DFT results

| Formula | Theory | Electron barrier [eV] |
|---|---|---|
| film of Ba(110) on wurtzite-structured BeO(10−10) | r²SCAN+rVV10 with HSE06 band edges | 3.55 |